First-principles data

Formula & Symmetry & Theory & Bulk modulus K [GPa] \\
\hline
rhombohedral potassium zirconium telluride KZrTe$_{2}$ & R3m & r2SCAN+rVV10 & 36 \\